Computed values

1. rhombohedral CdInPSe (R3m), Mg_In: HSE06 hybrid DFT transition level above valence band (0/-1) 0.05 eV, transition level below conduction band (0/-1) 1.31 eV
2. ZrSi₂(010)/LiBr(100) junction: r²SCAN+rVV10 (remark: this method failed a lab check: work of separation) work of separation 0.684 J/m²
3. I-42d ZnSnSb2(110) on F-43m InSb(110): r²SCAN+rVV10 work of separation 1.17 J/m², shortest distance across 2.62 Å, interface dipole 0.163 eV
4. monoclinic SrSnV₂O₈ (C2/c), v_O, site 8f at 0.23 0.23 0.21: r²SCAN with HSE06 band edges zero phonon line (hole capture at charge +1) 2.71 eV, relaxation energy (hole capture at charge +1) 1.10 eV, mean phonon energy (hole capture at charge +1) 77 meV, lower bound on the Huang Rhys factor (hole capture at charge +1) 14.3, classical barrier to nonradiative capture (hole capture at charge +1) 0.59 eV, emission peak if radiative (hole capture at charge +1) 1.61 eV
5. Cr2O2ClF (Pmm2): r²SCAN+U+rVV10 electrons per atom (filled shells, Cr 3d) 4.1, band centre from the valence band top (filled shells, Cr 3d) -2.73 eV, electrons per atom (filled shells, O 2p) 5.0, band centre from the valence band top (filled shells, O 2p) -4.24 eV, electrons per atom (filled shells, Cl 3p) 5.4, band centre from the valence band top (filled shells, Cl 3p) -2.95 eV
6. hexagonal CaPd₂Al₃ (P6/mmm): r2SCAN meta-GGA formation energy -0.76 eV/atom
7. BaIr2GaSi (P4/nmm): r2SCAN meta-GGA calculated band gap 0.00 eV
8. Ti2Nb3Ru (P63/mmc): r2SCAN meta-GGA superconducting gap 0.025 meV, London penetration depth 74 nm, coherence length 2200 nm, Sommerfeld coefficient with phonon enhancement 10 mJ/(K² mol of formula units), states of both spins at Fermi level 0.53 per eV per atom, plasma energy 3.1 eV
9. rhombohedral VTaC₂ (R3̄m): DFT (PBEsol) density of states within about 0.2 eV of the Fermi level 0.403 states/eV per atom, mean Fermi velocity 4.957 10⁵ m/s, Drude plasma energy (mean over directions) 5.423 eV, Drude plasma energy (in the basal plane) 5.638 eV, Drude plasma energy (along c) 4.965 eV, resistivity times mean free path, ρλ (mean over directions) 9.209 10⁻¹⁶ Ω m²
10. Cd2SiO4 (Fddd): r²SCANh volume 12.4 Å³/atom
11. rhombohedral PdAuS₂ (R3̄m): r2SCAN meta-GGA unscreened plasma energy of free electrons 3.21 eV, least unscreened plasma energy over polarisations 3.10 eV, lowest plasmon 1.12 eV, width of clear window above plasmon 0.00 eV, sunlight absorbed by an opaque piece 56 %, daylight through a 10 nm film 35 %
12. tetragonal Ca₂RhIr₃Ga₄ (P4̄m2): r2SCAN meta-GGA mean Bader charge (Ca) 1.46 e, mean Bader charge (Rh) -0.71 e, mean Bader charge (Ir) -1.35 e, mean Bader charge (Ga) 0.46 e
13. cubic Mn₄GeSe₈ (F4̄3m): r2SCAN meta-GGA field gradient Vzz (Mn) 0.13 ×10²¹ V/m², field gradient's asymmetry (Mn) 0.00, quadrupole coupling size (Mn) 1.01 MHz, highest NQR line (Mn) 0.302 MHz, field gradient Vzz (Ge) 0.00 ×10²¹ V/m²
14. cubic ZrPtAgIn (F4̄3m): HSE06 hybrid DFT calculated band gap 0.00 eV
15. rhombohedral Bi₃SbTe₆ (R3̄m): DFT-LDA calculated band gap 0.29 eV
16. rhombohedral Sr₃MgPtO₆ (R3̄c), V_Sr, in the growth that favours it most: r²SCAN with HSE06 band edges (remark: further charges may be stable) formation energy with Fermi level at valence band top (charge -1) 3.73 eV, formation energy with Fermi level at valence band top (charge -2) 4.89 eV
17. rhombohedral Rb₂NaRh₃F₁₂ (R3̄m): HSE06 hybrid DFT calculated band gap 3.39 eV
18. rhombohedral W₄Ru₃ (R3m): MACE-MPA-0 (machine-learned potential) lowest optical phonon at the zone centre (negative if imaginary) 74.11 cm⁻¹
19. orthorhombic Cs₂MgCdAg₂S₄ (C222): MGGAC onset of strong absorption (10 per μm) 3.885 eV, reflectance at 589 nm 13.39 %, refractive index at 589 nm 2.154, extinction coefficient at 589 nm 0.000, refractive index at 193 nm 1.882, extinction coefficient at 193 nm 1.217
20. tetragonal La₂Au₃Sn₆ (I4mm): r2SCAN meta-GGA width of hyperbolic range 0.00 eV, mean interband ε2 from 800 to 2500 nm 45
21. monoclinic Cu₂HgSiTe₂S₂ (C2): HSE06 with spin–orbit coupling undoped conductivity over relaxation time (600 K) 0.00025 ×10¹⁸ per Ω m s, undoped conductivity over relaxation time (900 K) 0.012 ×10¹⁸ per Ω m s
22. monoclinic Al₃BNP₃ (Cm): MACE-MPA-0 (machine-learned potential) shear modulus (Hill average) 40.10 GPa, Young's modulus (Hill average) 103.9 GPa, Poisson's ratio (Hill average) 0.296, longitudinal speed of sound in a polycrystal 7.281 km/s, transverse speed of sound in a polycrystal 3.922 km/s, elastic Debye temperature 519.3 K
23. C12H10BiI3N2 (P-1): r²SCAN+rVV10 electron effective mass 4.10 m_e
24. tetragonal Cu₂AuAsSe₄ (I4̄2m): r²SCAN with spin–orbit coupling (remark: The undoped crystal's own electrons and holes change the coefficient by 10 μV/K or more up to 10²¹ per cm³ at 300 K, up to 10²¹ at 600 K and up to 10²¹ at 900 K, and the second set's often at heavier doping and lower temperature too. Those values hang on the overlap, and on giving electrons and holes the same relaxation time. r2SCAN can close a real gap) undoped Seebeck coefficient with scattering by density of states (300 K) -2 μV/K, undoped Seebeck coefficient with scattering by density of states (600 K) 0 μV/K, undoped Seebeck coefficient with scattering by density of states (900 K) 5 μV/K